Calculated properties

With r2SCAN+rVV10, we obtain for tetragonal La4SbTe3 (I4/mmm) a volume of the conventional unit cell (16 atoms) of 543.8 Å³ and a volume per atom of 33.99 Å³.
Calculations on Ca3Mg2Ni13 (R-3m) with r2SCAN+rVV10 yield a volume of the conventional unit cell (hexagonal axes, Z = 3) of 734.4 Å³ and a volume per atom of 13.60 Å³.
Calculations on trigonal Sr2LaFe3O9 (strontium lanthanum iron oxide) (P-3m1) with r2SCAN meta-GGA yield a volume of the conventional unit cell (15 atoms) of 171.0 Å³ and a volume per atom of 11.40 Å³.
Calculations on triclinic Li3Mn2O5 (lithium manganese oxide) (P-1) with r2SCAN+U yield a volume of the conventional unit cell of 171.0 Å³, a number of formula units Z of 2 and a volume per atom of 8.550 Å³.
With r2SCAN meta-GGA, we obtain for tetragonal LaPd2O4 (lanthanum palladium oxide) (I4_1/a) a volume of the conventional unit cell of 363.2 Å³, a number of atoms in the cell of 28 and a volume per atom of 12.97 Å³.
With GGA-PBEsol, we obtain for orthorhombic NiCo2Sn2 intermetallic (Pmma) a volume of the conventional unit cell (Z = 2) of 145.5 Å³ and a volume per atom of 14.55 Å³.
Calculations on hexagonal Zn4Pd2GaAl intermetallic (P-6m2) with optB86b-vdW yield a volume of the conventional unit cell of 124.5 Å³ and a number of formula units Z of 1.
With r2SCAN meta-GGA, we obtain for tetragonal V2Cu3Zn intermetallic (P4/mmm) a volume of the conventional unit cell of 74.12 Å³, a number of formula units Z of 1 and a volume per atom of 12.35 Å³.
With GGA-PBE, we obtain for monoclinic ZrGe3O8 (P2/m) a volume of the conventional unit cell of 128.3 Å³ and a number of formula units Z of 1.
With r2SCAN meta-GGA, we obtain for alpha-gadolinium dicarbide a volume of the conventional unit cell of 86.88 Å³, a number of formula units Z of 2 and a volume per atom of 14.48 Å³.
With PET-OMAD-S (machine-learned potential), we obtain for Lu3InP (Pm-3m) a volume of the conventional unit cell of 129.5 Å³ and a number of formula units Z of 1.
With MACE-MPA-0+D3(BJ) (machine-learned potential), we obtain for monoclinic BaSrTeBr2 (P2/m) a volume of the conventional unit cell (10 atoms) of 393.9 Å³.
Calculations on tetragonal ordered YGa2.5Al0.5 (I4/mmm) with r2SCAN meta-GGA yield a volume of the conventional unit cell of 305.9 Å³ and a number of atoms in the cell of 16.
With r2SCAN meta-GGA, we obtain for hexagonal Hf6CoGa2 intermetallic (P-62m) a volume of the conventional unit cell of 171.7 Å³ and a number of formula units Z of 1.
Calculations on LiLaTi2O6 (P4/mmm) with r2SCAN meta-GGA yield a volume of the conventional unit cell of 115.9 Å³, a number of atoms in the cell of 10 and a volume per atom of 11.59 Å³.
Calculations on hexagonal Co4FeNi3 intermetallic (P-6m2) with SevenNet-l3i5 (machine-learned potential) yield a volume of the conventional unit cell (Z = 1) of 87.00 Å³ and a volume per atom of 10.88 Å³.
Calculations on tetragonal Sr3P2 (tristrontium diphosphide) (I-42d) with r2SCAN+rVV10 yield a volume of the conventional unit cell (80 atoms) of 2402 Å³.
Calculations on trigonal Rh3Zn2Sb (rhodium zinc antimonide) (P-3m1) with r2SCAN+SOC yield a volume of the conventional unit cell of 87.08 Å³, a number of atoms in the cell of 6 and a volume per atom of 14.51 Å³.
With r2SCAN meta-GGA, we obtain for orthorhombic CaGdB8 (calcium gadolinium boride) (Cmmm) a volume of the conventional unit cell of 414.0 Å³, a number of atoms in the cell of 40 and a volume per atom of 10.35 Å³.
With r2SCAN meta-GGA, we obtain for Cu6TaO8 (I422) a volume of the conventional unit cell of 381.0 Å³ and a number of formula units Z of 2.
Calculations on HfSnS2Se2 (P3m1) with SevenNet-l3i5+D3(BJ) (machine-learned potential) yield a volume of the conventional unit cell (6 atoms) of 143.4 Å³.
With GGA-PBEsol, we obtain for orthorhombic ZrAlSb2 (zirconium aluminum antimonide) (Amm2) a volume of the conventional unit cell of 177.8 Å³, a number of atoms in the cell of 8 and a volume per atom of 22.22 Å³.
Calculations on rhombohedral Bi2AsSe (R-3m) with r2SCAN meta-GGA yield a volume of the conventional unit cell (hexagonal axes, Z = 3) of 331.1 Å³ and a volume per atom of 27.59 Å³.
With vdW-DF2, we obtain for rhombohedral RuTa3O8 (ruthenium tantalum oxide) (R-3) a volume of the conventional unit cell (hexagonal axes) of 408.8 Å³, a number of atoms in the cell of 36 and a volume per atom of 11.36 Å³.
With SevenNet-l3i5 (machine-learned potential), we obtain for tetragonal Fe4Pt6CoNi intermetallic (P4/mmm) a volume of the conventional unit cell of 328.2 Å³ and a number of atoms in the cell of 24.
Calculations on monoclinic AgAl5 intermetallic (C2/m) with EAM (force field) yield a volume of the conventional unit cell (Z = 2) of 199.5 Å³ and a volume per atom of 16.63 Å³.
Calculations on trigonal Cs6TeSe5 (P31m) with PET-OMat-S+D3(BJ) (machine-learned potential) yield a volume of the conventional unit cell (12 atoms) of 541.9 Å³.
With GGA-PBEsol, we obtain for MgCd2S2Te (Cm) a volume of the conventional unit cell (12 atoms) of 324.9 Å³.
Calculations on tetragonal LuNbO4 (lutetium orthoniobate) (P-4m2) with MACE-MPA-0+D3(BJ) (machine-learned potential) yield a volume of the conventional unit cell of 66.36 Å³ and a number of formula units Z of 1.
Calculations on cadmoindite (cadmium thioindate) with GGA-PBE yield a volume of the conventional unit cell (Z = 8) of 1337 Å³.
Calculations on orthorhombic TiAgZnGa intermetallic (Pmmm) with r2SCAN+rVV10 yield a volume of the conventional unit cell (4 atoms) of 62.40 Å³ and a volume per atom of 15.60 Å³.
Calculations on tetragonal Rh2ZnIn intermetallic (P4/mmm) with mBEEF yield a volume of the conventional unit cell of 59.10 Å³, a number of atoms in the cell of 4 and a volume per atom of 14.77 Å³.